Within SevenNet-0 (machine-learned potential), epsilon-FeSi-type nickel monosilicide is found to have a unit-cell volume (Z = 4) of 91.85 Å³ and a volume per atom of 11.48 Å³.
Within r²SCAN, ZrNi₆Ge₃Si₃ (No. 187) is found to have a unit-cell volume (Z = 1) of 165.5 Å³.